DFT results

Within r²SCAN, tetragonal Rb₄OBr₂ (space group No. 139) is found to have a unit cell volume of 511.3 Å³ and a number of formula units Z of 2.

Within r²SCAN+rVV10, triclinic ordered PdI₀.₅Cl₁.₅ (space group No. 1) is found to have a unit cell volume of 147.5 Å³, a number of atoms in the cell of 6 and a volume per atom of 24.59 Å³.

orthorhombic intermetallic AuCu₂Al (space group No. 47) was studied in MACE-MPA-0 (machine-learned potential), where its unit cell volume (4 atoms) equals 56.38 Å³.

orthorhombic ordered Cs₀.₅Rb₀.₅PbBr₃ (space group No. 31) was studied in r²SCAN, where its unit cell volume equals 745.1 Å³, its number of atoms in the cell equals 20 and its volume per atom equals 37.25 Å³.

tetragonal intermetallic Hf₂CrNi (space group No. 123) was studied in OFR2, where its unit cell volume (Z = 1) equals 62.99 Å³.

Within PET-OMat-S+D3(BJ) (machine-learned potential), CdCl2-type NiCl2 (space group R-3m) is found to have a unit cell volume (hexagonal axes) of 174.3 Å³ and a number of formula units Z of 3.

Within r²SCAN, monoclinic CsAl₂P₅O₁₆ (space group No. 7) is found to have a unit cell volume of 633.6 Å³ and a number of formula units Z of 2.

Within GGA-PBE, hexagonal intermetallic Dy₃Co₂PtIn₃ (space group No. 189) is found to have a unit cell volume (9 atoms) of 187.7 Å³ and a volume per atom of 20.85 Å³.

Within GGA-PBE, tetragonal LaGeAs (space group No. 119) is found to have a unit cell volume of 297.0 Å³ and a number of atoms in the cell of 12.

Within r²SCAN, LaZnGa2 (space group R-3m) is found to have a unit cell volume (hexagonal axes, Z = 3) of 259.8 Å³.

Within PBE+D2, CoTe2 (space group P-3m1) is found to have a unit cell volume (Z = 1) of 68.26 Å³.

Within rVV10, hexagonal titanium selenide TiSe (space group No. 187) is found to have a unit cell volume of 35.53 Å³, a number of formula units Z of 1 and a volume per atom of 17.77 Å³.

SmCrO3 (space group Pnma) was studied in r²SCAN, where its unit cell volume (20 atoms) equals 226.0 Å³.

monoclinic intermetallic Mg₂CoZn₂Hg (space group No. 12) was studied in r²SCAN, where its unit cell volume equals 195.2 Å³ and its number of formula units Z equals 2.

Within GFN1-xTB (tight binding), the indium nitride InN is found to have a unit cell volume of 69.66 Å³, a number of atoms in the cell of 4 and a volume per atom of 17.42 Å³.

Within MS-PBEl, trigonal cesium yttrium scandium sulfide Cs₂YScS₄ (space group No. 164) is found to have a unit cell volume of 227.2 Å³ and a number of formula units Z of 1.

Within r²SCAN, monoclinic Ca₄HfGeO₈ (space group No. 11) is found to have a unit cell volume (Z = 2) of 364.3 Å³.

Within r²SCAN, tetragonal CoGeON (space group No. 123) is found to have a unit cell volume (Z = 1) of 39.24 Å³.

rhombohedral cesium tantalum oxide Cs₂Ta₄O₁₁ (space group No. 166) was studied in r²SCAN, where its unit cell volume (hexagonal axes, Z = 3) equals 1031 Å³ and its volume per atom equals 20.22 Å³.

monoclinic bismuth aluminum sulfide BiAlS₃ (space group No. 11) was studied in GGA-PBEsol, where its unit cell volume (10 atoms) equals 229.8 Å³ and its volume per atom equals 22.98 Å³.

Within optB88-vdW, trigonal zinc nitride Zn₃N₂ (space group No. 164) is found to have a unit cell volume of 56.13 Å³ and a number of formula units Z of 1.

Within r²SCAN, rhombohedral lanthanum thorium lead antimonide LaThPbSb (space group No. 160) is found to have a unit cell volume (hexagonal axes) of 415.1 Å³ and a number of atoms in the cell of 12.

Within GGA-PBEsol, orthorhombic Ti₅WGe₂Si₂ (space group No. 65) is found to have a unit cell volume of 299.3 Å³, a number of formula units Z of 2 and a volume per atom of 14.96 Å³.

cubic perovskite KMgF₃ was studied in HSEsol, where its unit cell volume equals 61.95 Å³, its number of atoms in the cell equals 5 and its volume per atom equals 12.39 Å³.